Crystal, Space group, Functional, Result
BaIr2GaGe (barium iridium gallium germanide), "P4/nmm, no. 129", r2SCAN, Re(ε) at 633 nm 1.0; imaginary relative permittivity (2nk) at 633 nm 18
Na3Ni2ScO6 (sodium nickel scandium oxide), "C2/m, no. 12", r²SCAN+U, Ni–O nearest-neighbor distance 1.93 Å; Sc–O nearest-neighbor distance 2.06 Å; Na–O nearest-neighbor distance 2.26 Å